Simulation summary

We ran DFT (r2SCAN) on LaEuPd4P4 (lanthanum europium palladium phosphide) [P4/mmm, tetragonal] and found that its energy above the hull (EAH) is 11 meV per atom, its cohesive energy of the solid is 4.64 eV per atom, its Fermi-level density of states is 0.45 per eV per atom, its unenhanced Sommerfeld coefficient γ is 10.6 mJ/(mol K²) and its density is 8.03 g cm⁻³.

We ran DFT (r2SCAN) on kappa-phase Hf9Mo4Ni and found that its energy above the hull (EAH) is 0.0 meV per atom, its cohesive energy of the solid is 6.21 eV per atom, its Fermi-level density of states is 0.86 per eV per atom, its unenhanced Sommerfeld coefficient γ is 28.4 mJ/(mol K²), its density is 12.43 g cm⁻³ and its heat of formation with spin-orbit effects included is -0.187 eV per atom.

When NbIrSi (niobium iridium silicide) [Pnma, orthorhombic] is calculated with DFT (r2SCAN), the energy above the hull (EAH) is 0.0 meV per atom, the cohesive energy of the solid is 7.01 eV per atom, the Fermi-level density of states is 0.19 per eV per atom, the unenhanced Sommerfeld coefficient γ is 1.35 mJ/(mol K²), the density is 11.72 g cm⁻³ and the heat of formation with spin-orbit effects included is -0.924 eV per atom.

We ran PBEsol+DMFT on CoNiAgCu intermetallic [Pmm2, orthorhombic] (-1% uniaxial deformation along [001]) and found that its γ is 99.04 mJ/(mol K²).

When the (110) surface plane of Ti2TaMn3 intermetallic [P4/mmm, tetragonal] (t_film = 6.3 Å) is calculated with PBEsol+DMFT, the γ is 59.040 mJ/(mol K²).

When IrPdB (iridium palladium boride) [Fdd2, orthorhombic] is calculated with DFT (r2SCAN), the Cv (T = 50 K) is 17.7 J/(mol K), the Cv (T = 100 K) is 37.8 J/(mol K), the Cv (T = 200 K) is 55.5 J/(mol K), the Cv (T = 298 K) is 63.6 J/(mol K), the Cv (T = 600 K) is 71.4 J/(mol K) and the Cv (T = 1000 K) is 73.5 J/(mol K).

When Pt8Ag intermetallic [I4/mmm, tetragonal] is calculated with DFT (r2SCAN), the energy above the hull (EAH) is 34 meV per atom, the cohesive energy of the solid is 5.35 eV per atom, the Fermi-level density of states is 1.29 per eV per atom, the unenhanced Sommerfeld coefficient γ is 27.36 mJ/(mol K²), the density is 19.94 g cm⁻³ and the heat of formation with spin-orbit effects included is 0.019 eV per atom.

We ran DFT (r2SCAN) on CrPd4Pt intermetallic [Pmmm, orthorhombic] and found that its energy above the hull (EAH) is 58 meV per atom, its cohesive energy of the solid is 4.37 eV per atom, its Fermi-level density of states is 1.45 per eV per atom, its unenhanced Sommerfeld coefficient γ is 20.52 mJ/(mol K²), its density is 12.58 g cm⁻³ and its heat of formation with spin-orbit effects included is -0.107 eV per atom.

When VPdAu intermetallic [C2/c, monoclinic] is calculated with DFT (r2SCAN), the energy above the hull (EAH) is 0.0 meV per atom, the cohesive energy of the solid is 4.32 eV per atom, the Fermi-level density of states is 0.33 per eV per atom, the unenhanced Sommerfeld coefficient γ is 2.31 mJ/(mol K²), the density is 12.71 g cm⁻³ and the heat of formation with spin-orbit effects included is -0.275 eV per atom.

We ran DFT (r2SCAN) on Ce2HfNbN5 (cerium hafnium niobium nitride) [Cmc21, orthorhombic] and found that its energy above the hull (EAH) is 37 meV per atom, its cohesive energy of the solid is 6.60 eV per atom, its Fermi-level density of states is 0.18 per eV per atom, its unenhanced Sommerfeld coefficient γ is 3.87 mJ/(mol K²), its density is 8.32 g cm⁻³ and its heat of formation with spin-orbit effects included is -1.637 eV per atom.

We ran DFT (r2SCAN) on Mg2Ir2Sn [C2/c] and found that its energy above the hull (EAH) is 102 meV per atom, its cohesive energy of the solid is 4.52 eV per atom, its Fermi-level density of states is 0.20 per eV per atom, its unenhanced Sommerfeld coefficient γ is 2.30 mJ/(mol K²), its density is 9.75 g cm⁻³ and its heat of formation with spin-orbit effects included is -0.321 eV per atom.

When Sc2Ni3 intermetallic [Immm, orthorhombic] is calculated with DFT (r2SCAN), the energy above the hull (EAH) is 56 meV per atom, the cohesive energy of the solid is 4.83 eV per atom, the Fermi-level density of states is 1.08 per eV per atom, the unenhanced Sommerfeld coefficient γ is 12.75 mJ/(mol K²) and the density is 5.93 g cm⁻³.